1. laurionite-type BaOHCl: r²SCAN m_e* along a 0.53 m0, effective mass of electrons along the crystallographic c axis 0.58 m0, m_e* along b 0.68 m0
2. TcBa3LiO6 [C2/c, monoclinic]: r²SCAN electron effective mass at 5° from [10−1] 3.1 m0, electron effective mass at 14° from [101] 4.7 m0, m_e* along b 10 m0
3. Zn2FeSbO6 [R3]: r²SCAN+U electron mass m* in the basal (ab) plane 4.5 m0, effective mass of electrons along the crystallographic c axis 5.6 m0
4. Cs2Ag2GeS4 [Fddd]: r²SCAN+rVV10 effective mass of electrons along the crystallographic c axis 0.33 m0, m_e* along b 0.41 m0, m_e* along a 0.42 m0
5. MnKCs2F6 [I4/mmm, tetragonal]: r²SCAN+U electron mass m* in the basal (ab) plane 4.0 m0
6. C4H2ClF6N3O [P-1, triclinic]: r²SCAN+rVV10 electron effective mass at 21° from [1−11] 2.8 m0, electron effective mass at 30° from [11−1] 4.5 m0
7. ZnCs3H5 [I4/mcm, tetragonal]: r²SCAN electron mass m* in the basal (ab) plane 1.1 m0, effective mass of electrons along the crystallographic c axis 0.60 m0
8. GaLaBr4 [C2/m, monoclinic]: r²SCAN+rVV10 m_e* along a 1.1 m0, m_e* along b 2.1 m0
9. C8H9NO6 [Pc, monoclinic]: r²SCAN+rVV10 effective electron mass at 4° to the a* axis 2.7 m0, electron effective mass m_e* at 4° from c 7.6 m0
10. SrEuH2Cl2 [P4mm]: r²SCAN electron mass m* in the basal (ab) plane 0.52 m0, effective mass of electrons along the crystallographic c axis 0.94 m0
11. C16H24Cl2N2O4 [P-1, triclinic]: r²SCAN+rVV10 m_e* along a 7.0 m0
12. laurionite-type BaOHI: r²SCAN+rVV10 m_e* along b 0.34 m0, effective mass of electrons along the crystallographic c axis 0.88 m0, m_e* along a 1.1 m0
13. beta-BiF3: r²SCAN effective mass of electrons along the crystallographic c axis 1.5 m0, m_e* along a 1.7 m0, m_e* along b 2.5 m0
14. MgCdIn2Cl6 [P4mm]: r²SCAN+rVV10 electron mass m* in the basal (ab) plane 0.40 m0, effective mass of electrons along the crystallographic c axis 0.35 m0
15. BiCuO5As [P-1, triclinic]: r²SCAN effective electron mass at 8° to the a direction 3.9 m0, electron effective mass along a direction 16° from the reciprocal axis c* 16 m0, electron effective mass at 20° from [01−1] 21 m0
16. NaK3Rb2Br6 [C2/m, monoclinic]: r²SCAN+rVV10 m_e* along b 0.39 m0, electron effective mass perpendicular to that direction 0.38 m0
17. ZnSeO3 [Pbca]: r²SCAN m_e* along b 1.0 m0, m_e* along a 1.3 m0, effective mass of electrons along the crystallographic c axis 1.6 m0
18. NpCeSr2As4 [P2/m, monoclinic]: r²SCAN+rVV10 m_e* along b 27 m0, effective mass of electrons along the crystallographic c axis 28 m0
19. AcLaS4 [Cm, monoclinic]: r²SCAN+rVV10 electron effective mass along [10−1] 0.25 m0, electron effective mass at 4° from [101] 2.8 m0, m_e* along b 3.4 m0
20. Cs2RbAl3F12 [R-3m]: r²SCAN electron mass m* in the basal (ab) plane 0.47 m0, effective mass of electrons along the crystallographic c axis 0.55 m0
21. TaCu2AgS4 [P-42m, tetragonal]: r²SCAN electron mass m* in the basal (ab) plane 1.1 m0, effective mass of electrons along the crystallographic c axis 1.7 m0
22. CsKSiSe3 [C2/m]: r²SCAN+rVV10 electron effective mass at 19° from [101] 0.64 m0, m_e* along b 0.76 m0, electron effective mass at 3° from [10−1] 3.2 m0
23. CrGeWO6 [P42nm, tetragonal]: r²SCAN+U electron mass m* in the basal (ab) plane 2.6 m0
24. EuGa2Se2S2 [Cccm]: r²SCAN+rVV10 effective mass of electrons along the crystallographic c axis 0.35 m0, m_e* along a 0.37 m0, m_e* along b 0.66 m0
25. Li2SbCO7P [P21/m, monoclinic]: r²SCAN m_e* along b 0.64 m0, electron effective mass at 22° from [10−1] 4.8 m0, electron effective mass at 11° from [101] 5.7 m0
26. La4N2TeSe2 [C2/m, monoclinic]: r²SCAN+rVV10 m_e* along b 0.33 m0, electron effective mass m_e* at 9° from c 0.93 m0, effective electron mass at 9° to the a* axis 4.9 m0
27. MnHg2RbBr8 [P-1, triclinic]: r²SCAN+U+rVV10 electron effective mass at 7° from [110] 0.80 m0, electron effective mass at 15° from [1−11] 2.5 m0, electron effective mass along a direction 19° from the reciprocal axis c* 4.7 m0
28. BiLuSe3 [R3m, rhombohedral]: r²SCAN+rVV10 electron mass m* in the basal (ab) plane 0.27 m0, effective mass of electrons along the crystallographic c axis 0.87 m0
29. Nb6LaK2Cl18 [R-3, rhombohedral]: r²SCAN electron mass m* in the basal (ab) plane 30 m0
30. C20H30MnN16O4S2 [P-1, triclinic]: r²SCAN+rVV10 electron effective mass along [1−10] 18 m0
31. Mo4YNa5O16 [I41/a, tetragonal]: r²SCAN electron mass m* in the basal (ab) plane 4.2 m0, effective mass of electrons along the crystallographic c axis 7.7 m0
32. Pb3O2(OH)Cl [Pmc21]: r²SCAN+rVV10 effective mass of electrons along the crystallographic c axis 0.45 m0, m_e* along a 0.54 m0, m_e* along b 0.68 m0